When KTlIn2Te4 (I422) is calculated with r2SCAN+rVV10 shifted to the HSE06 gap, the refractive index perpendicular to the c axis at 589 nm is 3.59 and the c-axis refractive index at 589 nm is 3.76. When Rb5AgO2(CO3) (Pmm2, #25) is calculated with r2SCAN+rVV10 shifted to the HSE06 gap, the refractive index along the a axis at 589 nm is 1.63, the refractive index n_b at 589 nm is 1.77 and the c-axis refractive index at 589 nm is 1.68. When CoAmO3 (C2/m, #12) is calculated with r2SCAN+U shifted to the HSE06 gap, the refractive index n_b at 589 nm is 2.61, the refractive index at 589 nm at 15° to the c axis is 2.71 and the n (λ = 589 nm, E at 28° to a) is 3.02. When InAl2Br8 (C2/m) is calculated with r2SCAN+rVV10 shifted to the HSE06 gap, the refractive index n_b at 589 nm is 1.88, the n (λ = 589 nm, E at 4° to a) is 1.89 and the refractive index at 589 nm for light polarized nearly perpendicular to the ab plane is 2.01. We ran r2SCAN shifted to the HSE06 gap on BaVS3 (Cc, #9) and found that its refractive index at 589 nm nearly parallel to a* is 2.79, its refractive index n_b at 589 nm is 3.10 and its refractive index at 589 nm at 4° to the c axis is 3.24. We ran r2SCAN shifted to the HSE06 gap on MgIrTaO6 (P42nm, #102) and found that its refractive index perpendicular to the c axis at 589 nm is 3.35 and its c-axis refractive index at 589 nm is 3.33. When Cu8GeS6 (Pmn21, #31) is calculated with r2SCAN shifted to the HSE06 gap, the refractive index along the a axis at 589 nm is 3.40, the refractive index n_b at 589 nm is 3.27 and the c-axis refractive index at 589 nm is 3.41. When C13H10CuN2O4 (P21, #4) is calculated with r2SCAN+rVV10 shifted to the HSE06 gap, the refractive index along the a axis at 589 nm is 1.59, the refractive index n_b at 589 nm is 1.77 and the index of refraction at 589 nm for light polarized perpendicular to the ab-plane is 1.84. When Rb2Ge4O7 (P-3m1, #164) is calculated with r2SCAN shifted to the HSE06 gap, the refractive index perpendicular to the c axis at 589 nm is 1.85 and the c-axis refractive index at 589 nm is 1.79. When Li2Ni2PdO6 (C2/m) is calculated with r2SCAN+U shifted to the HSE06 gap, the refractive index at 589 nm at 8° to the c axis is 2.31, the refractive index at 589 nm nearly parallel to a* is 2.71 and the refractive index n_b at 589 nm is 2.83. When Na3Y3NpS8 (R-3m) is calculated with r2SCAN shifted to the HSE06 gap, the refractive index perpendicular to the c axis at 589 nm is 2.28 and the c-axis refractive index at 589 nm is 2.11. When AcNpTiO6 (P312, #149) is calculated with r2SCAN shifted to the HSE06 gap, the refractive index perpendicular to the c axis at 589 nm is 2.21 and the c-axis refractive index at 589 nm is 1.96. When BaMo3O10 (P21/c, #14) is calculated with r2SCAN shifted to the HSE06 gap, the refractive index along a* (λ = 589 nm) is 2.24, the refractive index n_b at 589 nm is 2.27 and the c-axis refractive index at 589 nm is 2.32. We ran r2SCAN+U shifted to the HSE06 gap on Ba3MnTi2O9 (P63mc) and found that its refractive index perpendicular to the c axis at 589 nm is 2.29 and its c-axis refractive index at 589 nm is 2.31. When Na3CePu2S6 (C2/m, #12) is calculated with r2SCAN shifted to the HSE06 gap, the refractive index at 589 nm for light polarized nearly perpendicular to the ab plane is 2.07, the n (λ = 589 nm, E at 4° to a) is 2.33 and the refractive index n_b at 589 nm is 2.37. When C11H18N4S3 (P21) is calculated with r2SCAN+rVV10 shifted to the HSE06 gap, the n (λ = 589 nm, E at 48° to a) is 1.75, the refractive index n_b at 589 nm is 1.84 and the refractive index at 589 nm at 37° to the c axis is 2.06.